DFT results

| formula | space group | system | method | remark | result |
|---|---|---|---|---|---|
| HfNb2Mo | F-43m | - | r2SCAN | - | mass density 10.58 g/cc; energy above the convex hull of competing phases 117 meV per atom; cohesive energy 6.17 eV per atom; total DOS at the Fermi energy 1.40 per eV per atom |
| tetragonal MgMn₂Pt₉ | P4/mmm | - | HSE06 | - | magnetic moment 0.8 μ_B/atom |
| BeCdSi2P4 | I-4 | Li on Cd's site | r²SCAN with HSE06 band edges | - | (0/1-) level relative to the valence band maximum 0.05 eV; (0/1-) level's depth below the conduction band minimum 2.01 eV |
| orthorhombic ScAlTiO₅ | Amm2 | - | r2SCAN | - | V/N 11 Å³/atom |
| monoclinic CrF₅ | C2/c | - | r²SCAN+U+rVV10 | - | energy above hull (E_hull) 57 meV per atom; mass density 3.37 g/cc |
| CsCdIrCl6 | P312 | - | PBEsol | without LO-TO splitting | maximum zone-center phonon frequency (no LO-TO splitting) 329 cm^-1 |
| triclinic CaNiP₂O₇ | P-1 | - | r²SCAN+U | - | ΔE to next VB (same spin) 0.02 eV |
| cubic PdTl₂Cl₆(111) slab | Fm-3m | d_slab = 11.2 Å | rev-vdW-DF2 | - | surface electron affinity 5.8 eV |
| CoSnSb | F-43m | - | r2SCAN | - | E_form 0.1 eV per atom |
| tetragonal Ga₄GeSb₂Te | I-42m | tellurium-site vacancy (V_Te), in the growth regime where the defect forms most readily | r²SCAN+rVV10 with HSE06 band edges | further charges may be stable | defect formation energy at the valence band maximum (q = +2) 2.33 eV; defect formation energy at the valence band maximum (q = +1) 2.51 eV; defect formation energy at the valence band maximum (q = 0) 2.47 eV |
| BaSrAuSb | F-43m | - | HSE06 | - | calculated bandgap 0.9 eV |
| orthorhombic RbSr₄(BO₃)₃ | Ama2 | conduction electrons | HSE06 + SOC | - | largest ratio of power factor to scattering time at room temperature 2.8 ×10¹⁰ W/(m K² s); largest ratio of power factor to scattering time at 600 K 8.0 ×10¹⁰ W/(m K² s); largest ratio of power factor to scattering time at 900 K 14 ×10¹⁰ W/(m K² s) |